First-principles data

| crystal | space group | functional | result |
|---|---|---|---|
| Fr2CuMnCl6 | I4/mmm | r2SCAN+U+rVV10 shifted to the HSE06 gap | calculated optical absorption onset relative to Eg 0.10 eV; threshold energy for direct absorption of 10 per micrometer 1.99 eV; ideal solar cell efficiency η (thickness L = 0.5 μm, direct absorption) 23.5 % |
| VO3 | C2/m | r2SCAN+rVV10 shifted to the HSE06 gap | calculated optical absorption onset relative to Eg 1.67 eV; threshold energy for direct absorption of 10 per micrometer 4.32 eV; absorption coefficient at 589 nm from direct transitions 0.63 per μm; ideal solar cell efficiency η (thickness L = 0.5 μm, direct absorption) 6.4 % |
| Mg3Nb6O11 | P-3m1 | r2SCAN shifted to the HSE06 gap | calculated optical absorption onset relative to Eg 0.46 eV; threshold energy for direct absorption of 10 per micrometer 2.65 eV; absorption coefficient at 589 nm from direct transitions 2.0 per μm; ideal solar cell efficiency η (thickness L = 0.5 μm, direct absorption) 18.0 % |
| Ag2PdCr2O6 | C2/m | r2SCAN+U shifted to the HSE06 gap | calculated optical absorption onset relative to Eg 0.52 eV; threshold energy for direct absorption of 10 per micrometer 3.05 eV; absorption coefficient at 589 nm from direct transitions 0.00 per μm; ideal solar cell efficiency η (thickness L = 0.5 μm, direct absorption) 5.6 % |
| BaMg2Bi2 | I4/mmm | r2SCAN shifted to the HSE06 gap + SOC | calculated optical absorption onset relative to Eg 0.53 eV; threshold energy for direct absorption of 10 per micrometer 1.72 eV; absorption coefficient at 589 nm from direct transitions 29 per μm; ideal solar cell efficiency η (thickness L = 0.5 μm, direct absorption) 0.7 % |
| Rb2CaCeSe4 | P2/m | r2SCAN+rVV10 shifted to the HSE06 gap | calculated optical absorption onset relative to Eg 0.43 eV; threshold energy for direct absorption of 10 per micrometer 2.62 eV; absorption coefficient at 589 nm from direct transitions 0.29 per μm; ideal solar cell efficiency η (thickness L = 0.5 μm, direct absorption) 15.2 % |
| CuPS3 | P42/mnm | r2SCAN shifted to the HSE06 gap | calculated optical absorption onset relative to Eg 0.32 eV; threshold energy for direct absorption of 10 per micrometer 2.74 eV; absorption coefficient at 589 nm from direct transitions 0.00 per μm; ideal solar cell efficiency η (thickness L = 0.5 μm, direct absorption) 10.9 % |
| NaBa4Ru3O12 | P6_3mc | r2SCAN shifted to the HSE06 gap | calculated optical absorption onset relative to Eg 0.02 eV; threshold energy for direct absorption of 10 per micrometer 2.49 eV; absorption coefficient at 589 nm from direct transitions 0.00 per μm; ideal solar cell efficiency η (thickness L = 0.5 μm, direct absorption) 15.8 % |